First-principles data

At the HSE06 + SOC level, electrons in TaGa3 in I4/mmm shows a thermoelectric power at 600 K and a carrier density of 1e+18 cm⁻³ of -14 μV/K, a thermoelectric power at 600 K and a carrier density of 1e+19 cm⁻³ of -14 μV/K, a thermoelectric power at 600 K and a carrier density of 1e+20 cm⁻³ of -16 μV/K and a thermoelectric power at 600 K and a carrier density of 1e+21 cm⁻³ of -35 μV/K.

At the r²SCAN + SOC level, conduction electrons in 1T-PtS2 (remark: The undoped crystal's own electrons and holes change the coefficient by 10 μV/K or more up to 10¹⁹ per cm³ at 900 K, and the second set's often at heavier doping and lower temperature too. Those values hang on the gap, and on giving electrons and holes the same relaxation time. r2SCAN usually makes a gap too narrow. HSE06 gives these bands a gap of 1.29 eV) shows a thermoelectric power at 600 K and a carrier density of 1e+18 cm⁻³ of -698 μV/K, a thermoelectric power at 600 K and a carrier density of 1e+19 cm⁻³ of -507 μV/K, a thermoelectric power at 600 K and a carrier density of 1e+20 cm⁻³ of -318 μV/K and a thermoelectric power at 600 K and a carrier density of 1e+21 cm⁻³ of -162 μV/K.

According to r²SCAN + SOC, holes in Cu3VSe2S2 in Cmm2 (remark: The undoped crystal's own electrons and holes change the coefficient by 10 μV/K or more up to 10¹⁸ per cm³ at 900 K, and the second set's often at heavier doping and lower temperature too. Those values hang on the gap, and on giving electrons and holes the same relaxation time. r2SCAN usually makes a gap too narrow. HSE06 gives these bands a gap of 1.77 eV) has a thermoelectric power at 600 K and a carrier density of 1e+18 cm⁻³ of 669 μV/K, a thermoelectric power at 600 K and a carrier density of 1e+19 cm⁻³ of 472 μV/K, a thermoelectric power at 600 K and a carrier density of 1e+20 cm⁻³ of 282 μV/K and a thermoelectric power at 600 K and a carrier density of 1e+21 cm⁻³ of 120 μV/K.

According to HSE06 + SOC, holes in NaNbSe2 in P63/mmc has a thermoelectric power at 600 K and a carrier density of 1e+18 cm⁻³ of 595 μV/K, a thermoelectric power at 600 K and a carrier density of 1e+19 cm⁻³ of 398 μV/K, a thermoelectric power at 600 K and a carrier density of 1e+20 cm⁻³ of 214 μV/K and a thermoelectric power at 600 K and a carrier density of 1e+21 cm⁻³ of 74 μV/K.

At the HSE06 + SOC level, holes in PbMgF6 in R-3 (remark: The holes are so heavy that they may hop rather than move in bands, which the calculation assumes) shows a thermoelectric power at 600 K and a carrier density of 1e+18 cm⁻³ of 899 μV/K, a thermoelectric power at 600 K and a carrier density of 1e+19 cm⁻³ of 701 μV/K, a thermoelectric power at 600 K and a carrier density of 1e+20 cm⁻³ of 503 μV/K and a thermoelectric power at 600 K and a carrier density of 1e+21 cm⁻³ of 304 μV/K.

According to HSE06 + SOC, holes in SnTaNbO6 in Cm has a thermoelectric power at 600 K and a carrier density of 1e+18 cm⁻³ of 754 μV/K, a thermoelectric power at 600 K and a carrier density of 1e+19 cm⁻³ of 556 μV/K, a thermoelectric power at 600 K and a carrier density of 1e+20 cm⁻³ of 358 μV/K and a thermoelectric power at 600 K and a carrier density of 1e+21 cm⁻³ of 164 μV/K.

According to r²SCAN + SOC, holes in cubic InN (remark: The undoped crystal's own electrons and holes change the coefficient by 10 μV/K or more up to 10²⁰ per cm³ at 300 K, up to 10²⁰ at 600 K and up to 10²⁰ at 900 K, and the second set's often at heavier doping and lower temperature too. Those values, of which some even have their sign reversed, hang on the gap, and on giving electrons and holes the same relaxation time. r2SCAN can close a real gap. HSE06 gives these bands a gap of 0.48 eV) has a thermoelectric power at 600 K and a carrier density of 1e+18 cm⁻³ of -46 μV/K, a thermoelectric power at 600 K and a carrier density of 1e+19 cm⁻³ of 13 μV/K, a thermoelectric power at 600 K and a carrier density of 1e+20 cm⁻³ of 246 μV/K and a thermoelectric power at 600 K and a carrier density of 1e+21 cm⁻³ of 139 μV/K.

At the HSE06 + SOC level, holes in HgBeTe2 in Cm shows a thermoelectric power at 600 K and a carrier density of 1e+18 cm⁻³ of 468 μV/K, a thermoelectric power at 600 K and a carrier density of 1e+19 cm⁻³ of 278 μV/K, a thermoelectric power at 600 K and a carrier density of 1e+20 cm⁻³ of 132 μV/K and a thermoelectric power at 600 K and a carrier density of 1e+21 cm⁻³ of 55 μV/K.

According to r²SCAN + SOC, conduction electrons in SrZn(SeO4)2 in R-3 has a thermoelectric power at 600 K and a carrier density of 1e+18 cm⁻³ of -488 μV/K, a thermoelectric power at 600 K and a carrier density of 1e+19 cm⁻³ of -293 μV/K and a thermoelectric power at 600 K and a carrier density of 1e+20 cm⁻³ of -121 μV/K.

At the r²SCAN + SOC level, conduction electrons in Ag2SeO4 in Fddd (remark: The undoped crystal's own electrons and holes change the coefficient by 10 μV/K or more up to 10¹⁸ per cm³ at 900 K, and the second set's often at heavier doping and lower temperature too. Those values hang on the gap, and on giving electrons and holes the same relaxation time. r2SCAN usually makes a gap too narrow. HSE06 gives these bands a gap of 2.16 eV) shows a thermoelectric power at 600 K and a carrier density of 1e+18 cm⁻³ of -454 μV/K, a thermoelectric power at 600 K and a carrier density of 1e+19 cm⁻³ of -260 μV/K and a thermoelectric power at 600 K and a carrier density of 1e+20 cm⁻³ of -98 μV/K.

According to HSE06 + SOC, conduction electrons in ordered Cd0.5Zn0.5S in P-4m2 has a thermoelectric power at 600 K and a carrier density of 1e+18 cm⁻³ of -370 μV/K, a thermoelectric power at 600 K and a carrier density of 1e+19 cm⁻³ of -184 μV/K and a thermoelectric power at 600 K and a carrier density of 1e+20 cm⁻³ of -57 μV/K.

According to HSE06 + SOC, holes in ilmenite-type ZnSnO3 in R-3 has a thermoelectric power at 600 K and a carrier density of 1e+18 cm⁻³ of 872 μV/K, a thermoelectric power at 600 K and a carrier density of 1e+19 cm⁻³ of 674 μV/K, a thermoelectric power at 600 K and a carrier density of 1e+20 cm⁻³ of 476 μV/K and a thermoelectric power at 600 K and a carrier density of 1e+21 cm⁻³ of 279 μV/K.

At the r²SCAN + SOC level, holes in K3MnCrO8 in R3m (remark: The undoped crystal's own electrons and holes change the coefficient by 10 μV/K or more up to 10¹⁹ per cm³ at 900 K, and the second set's often at heavier doping and lower temperature too. Those values hang on the gap, and on giving electrons and holes the same relaxation time. r2SCAN usually makes a gap too narrow. HSE06 gives these bands a gap of 2.05 eV) shows a thermoelectric power at 600 K and a carrier density of 1e+18 cm⁻³ of 787 μV/K, a thermoelectric power at 600 K and a carrier density of 1e+19 cm⁻³ of 593 μV/K, a thermoelectric power at 600 K and a carrier density of 1e+20 cm⁻³ of 396 μV/K and a thermoelectric power at 600 K and a carrier density of 1e+21 cm⁻³ of 211 μV/K.

According to HSE06 + SOC, conduction electrons in Cs2RbBiF6 in Fm-3m (remark: The electrons are so heavy that they may hop rather than move in bands, which the calculation assumes) has a thermoelectric power at 600 K and a carrier density of 1e+18 cm⁻³ of -793 μV/K, a thermoelectric power at 600 K and a carrier density of 1e+19 cm⁻³ of -594 μV/K, a thermoelectric power at 600 K and a carrier density of 1e+20 cm⁻³ of -395 μV/K and a thermoelectric power at 600 K and a carrier density of 1e+21 cm⁻³ of -187 μV/K.

At the r²SCAN + SOC level, conduction electrons in BaCu2SiS4 in I222 shows a thermoelectric power at 600 K and a carrier density of 1e+18 cm⁻³ of -495 μV/K, a thermoelectric power at 600 K and a carrier density of 1e+19 cm⁻³ of -300 μV/K, a thermoelectric power at 600 K and a carrier density of 1e+20 cm⁻³ of -136 μV/K and a thermoelectric power at 600 K and a carrier density of 1e+21 cm⁻³ of -56 μV/K.

According to HSE06 + SOC, conduction electrons in Y3TaO7 in Cmcm has a thermoelectric power at 600 K and a carrier density of 1e+18 cm⁻³ of -717 μV/K, a thermoelectric power at 600 K and a carrier density of 1e+19 cm⁻³ of -519 μV/K, a thermoelectric power at 600 K and a carrier density of 1e+20 cm⁻³ of -323 μV/K and a thermoelectric power at 600 K and a carrier density of 1e+21 cm⁻³ of -138 μV/K.

At the HSE06 + SOC level, conduction electrons in rock-salt LaP shows a thermoelectric power at 600 K and a carrier density of 1e+18 cm⁻³ of -92 μV/K, a thermoelectric power at 600 K and a carrier density of 1e+19 cm⁻³ of -140 μV/K and a thermoelectric power at 600 K and a carrier density of 1e+20 cm⁻³ of -120 μV/K.

According to r²SCAN + SOC, conduction electrons in YSc3(BO3)4 in R32 (remark: The electrons are so heavy that they may hop rather than move in bands, which the calculation assumes) has a thermoelectric power at 600 K and a carrier density of 1e+18 cm⁻³ of -823 μV/K, a thermoelectric power at 600 K and a carrier density of 1e+19 cm⁻³ of -624 μV/K, a thermoelectric power at 600 K and a carrier density of 1e+20 cm⁻³ of -426 μV/K and a thermoelectric power at 600 K and a carrier density of 1e+21 cm⁻³ of -224 μV/K.

According to HSE06 + SOC, conduction electrons in monoclinic Ga2O3 has a thermoelectric power at 600 K and a carrier density of 1e+18 cm⁻³ of -417 μV/K, a thermoelectric power at 600 K and a carrier density of 1e+19 cm⁻³ of -226 μV/K and a thermoelectric power at 600 K and a carrier density of 1e+20 cm⁻³ of -76 μV/K.

At the HSE06 + SOC level, conduction electrons in CsReF8 in P4/nmm (remark: The electrons are so heavy that they may hop rather than move in bands, which the calculation assumes) shows a thermoelectric power at 600 K and a carrier density of 1e+18 cm⁻³ of -811 μV/K, a thermoelectric power at 600 K and a carrier density of 1e+19 cm⁻³ of -612 μV/K, a thermoelectric power at 600 K and a carrier density of 1e+20 cm⁻³ of -413 μV/K and a thermoelectric power at 600 K and a carrier density of 1e+21 cm⁻³ of -208 μV/K.

According to r²SCAN + SOC, conduction electrons in Y4Te3Se2S2 in C2/m has a thermoelectric power at 600 K and a carrier density of 1e+18 cm⁻³ of -651 μV/K, a thermoelectric power at 600 K and a carrier density of 1e+19 cm⁻³ of -454 μV/K, a thermoelectric power at 600 K and a carrier density of 1e+20 cm⁻³ of -268 μV/K and a thermoelectric power at 600 K and a carrier density of 1e+21 cm⁻³ of -101 μV/K.

At the r²SCAN + SOC level, conduction electrons in Mg2ZnMoO6 in R3 shows a thermoelectric power at 600 K and a carrier density of 1e+18 cm⁻³ of -817 μV/K, a thermoelectric power at 600 K and a carrier density of 1e+19 cm⁻³ of -619 μV/K, a thermoelectric power at 600 K and a carrier density of 1e+20 cm⁻³ of -420 μV/K and a thermoelectric power at 600 K and a carrier density of 1e+21 cm⁻³ of -222 μV/K.

According to HSE06 + SOC, conduction electrons in Cd2Ge2As3P in C2 has a thermoelectric power at 600 K and a carrier density of 1e+18 cm⁻³ of -238 μV/K and a thermoelectric power at 600 K and a carrier density of 1e+19 cm⁻³ of -91 μV/K.

According to r²SCAN + SOC, holes in Mg3ZnSe4 in P-43m has a thermoelectric power at 600 K and a carrier density of 1e+18 cm⁻³ of 684 μV/K, a thermoelectric power at 600 K and a carrier density of 1e+19 cm⁻³ of 486 μV/K, a thermoelectric power at 600 K and a carrier density of 1e+20 cm⁻³ of 293 μV/K and a thermoelectric power at 600 K and a carrier density of 1e+21 cm⁻³ of 131 μV/K.

According to r²SCAN + SOC, conduction electrons in Hg(OH)F in P212121 has a thermoelectric power at 600 K and a carrier density of 1e+18 cm⁻³ of -519 μV/K, a thermoelectric power at 600 K and a carrier density of 1e+19 cm⁻³ of -322 μV/K and a thermoelectric power at 600 K and a carrier density of 1e+20 cm⁻³ of -142 μV/K.

At the r²SCAN + SOC level, holes in Sr2LaBiO6 in R-3 shows a thermoelectric power at 600 K and a carrier density of 1e+18 cm⁻³ of 837 μV/K, a thermoelectric power at 600 K and a carrier density of 1e+19 cm⁻³ of 639 μV/K, a thermoelectric power at 600 K and a carrier density of 1e+20 cm⁻³ of 441 μV/K and a thermoelectric power at 600 K and a carrier density of 1e+21 cm⁻³ of 248 μV/K.

According to r²SCAN + SOC, holes in LaAl3(BO3)4 in R32 has a thermoelectric power at 600 K and a carrier density of 1e+18 cm⁻³ of 703 μV/K, a thermoelectric power at 600 K and a carrier density of 1e+19 cm⁻³ of 505 μV/K, a thermoelectric power at 600 K and a carrier density of 1e+20 cm⁻³ of 310 μV/K and a thermoelectric power at 600 K and a carrier density of 1e+21 cm⁻³ of 132 μV/K.

At the HSE06 + SOC level, holes in Ba3La4O9 in R3 shows a thermoelectric power at 600 K and a carrier density of 1e+18 cm⁻³ of 761 μV/K, a thermoelectric power at 600 K and a carrier density of 1e+19 cm⁻³ of 563 μV/K, a thermoelectric power at 600 K and a carrier density of 1e+20 cm⁻³ of 365 μV/K and a thermoelectric power at 600 K and a carrier density of 1e+21 cm⁻³ of 171 μV/K.

At the r²SCAN + SOC level, conduction electrons in BaSrTi2N4 in P4mm (remark: The undoped crystal's own electrons and holes change the coefficient by 10 μV/K or more up to 10¹⁸ per cm³ at 900 K, and the second set's often at heavier doping and lower temperature too. Those values hang on the gap, and on giving electrons and holes the same relaxation time. r2SCAN usually makes a gap too narrow. HSE06 gives these bands a gap of 1.83 eV) shows a thermoelectric power at 600 K and a carrier density of 1e+18 cm⁻³ of -520 μV/K, a thermoelectric power at 600 K and a carrier density of 1e+19 cm⁻³ of -322 μV/K and a thermoelectric power at 600 K and a carrier density of 1e+20 cm⁻³ of -129 μV/K.

At the r²SCAN + SOC level, holes in Dy2O2S in P-3m1 shows a thermoelectric power at 600 K and a carrier density of 1e+18 cm⁻³ of 674 μV/K, a thermoelectric power at 600 K and a carrier density of 1e+19 cm⁻³ of 476 μV/K, a thermoelectric power at 600 K and a carrier density of 1e+20 cm⁻³ of 284 μV/K and a thermoelectric power at 600 K and a carrier density of 1e+21 cm⁻³ of 113 μV/K.

According to HSE06 + SOC, conduction electrons in Sr2TaO3N in Cmcm has a thermoelectric power at 600 K and a carrier density of 1e+18 cm⁻³ of -542 μV/K, a thermoelectric power at 600 K and a carrier density of 1e+19 cm⁻³ of -344 μV/K and a thermoelectric power at 600 K and a carrier density of 1e+20 cm⁻³ of -148 μV/K.

According to r²SCAN + SOC, electrons in Ag2CdSnSeS3 in Cm (remark: The undoped crystal's own electrons and holes change the coefficient by 10 μV/K or more up to 10¹⁸ per cm³ at 900 K, and the second set's often at heavier doping and lower temperature too. Those values hang on the gap, and on giving electrons and holes the same relaxation time. r2SCAN usually makes a gap too narrow. HSE06 gives these bands a gap of 1.14 eV) has a thermoelectric power at 600 K and a carrier density of 1e+18 cm⁻³ of -313 μV/K, a thermoelectric power at 600 K and a carrier density of 1e+19 cm⁻³ of -146 μV/K and a thermoelectric power at 600 K and a carrier density of 1e+20 cm⁻³ of -51 μV/K.